When Si(PO4)(OH) [C2/c] is calculated with r²SCAN, the zz component of the P electric-field-gradient tensor in its principal axis system is 1.56 ×10²¹ V/m² and the η_Q(P) is 0.62. When BaSr7Co2Fe6O24 [Amm2] is calculated with r2SCAN+U, the zz component of the Ba electric-field-gradient tensor in its principal axis system is 0.71 ×10²¹ V/m², the η_Q(Ba) is 0.42, the abs(C_Q) for Ba is 4.08 MHz, the Ba NQR frequency ν_NQR (highest line) is 2.10 MHz, the zz component of the Co electric-field-gradient tensor in its principal axis system is 17.0 ×10²¹ V/m² and the η_Q(Co) is 0.03. When the barium gold germanide Ba6Au3Ge [P21/m] is calculated with r²SCAN, the zz component of the Ge electric-field-gradient tensor in its principal axis system is -4.55 ×10²¹ V/m², the η_Q(Ge) is 0.91, the abs(C_Q) for Ge is 21.6 MHz and the Ge NQR frequency ν_NQR (highest line) is 3.35 MHz. We ran r²SCAN on the lutetium chromium silicide LuCr2Si2 [I4/mmm] and found that its zz component of the Lu electric-field-gradient tensor in its principal axis system is -6.14 ×10²¹ V/m², its η_Q(Lu) is 0.00, its abs(C_Q) for Lu is 518 MHz, its Lu NQR frequency ν_NQR (highest line) is 111 MHz, its zz component of the Cr electric-field-gradient tensor in its principal axis system is 2.70 ×10²¹ V/m² and its η_Q(Cr) is 0.00.